DFT results

Calculations on Ga2Se (P-3m1) with r²SCAN+rVV10 yield a volume of the unit cell (Z = 4) of 284.8 Å³.

With DFT (r2SCAN), we obtain for Ge7Si3C4 (R3m) a volume of the unit cell (hexagonal axes) of 658.5 Å³ and a number of formula units Z of 3.

With r²SCAN+rVV10, we obtain for tetragonal cesium potassium chloride (CsKCl) (P4/nmm, no. 129) a volume of the unit cell of 309.1 Å³ and a number of atoms in the cell of 6.

With r²SCAN+rVV10, we obtain for nickeline (NiAs) a volume of the unit cell of 55.80 Å³, a number of atoms in the cell of 4 and a volume per atom of 13.95 Å³.

With vdW-DF-cx, we obtain for monoclinic Pt2SSe3 (Pm, no. 6) a volume of the unit cell of 122.8 Å³ and a number of formula units Z of 1.

With DFT (LDA), we obtain for trigonal PbMgSeTe (P3m1, no. 156) a volume of the unit cell (4 atoms) of 133.4 Å³.

Calculations on orthorhombic Nb5Ru intermetallic (Cmmm, no. 65) with SevenNet-l3i5 (machine-learned potential) yield a volume of the unit cell of 212.6 Å³ and a number of formula units Z of 2.

With hybrid DFT (HSE06), we obtain for monoclinic Nb2W intermetallic (C2/m, no. 12) a volume of the unit cell of 102.3 Å³ and a number of formula units Z of 2.